Simulation summary

monoclinic RbZrP2Se7 (space group C2) / r2SCAN+rVV10 / selenium 4p band centre (filled states only, Fermi level at zero): -3.67 eV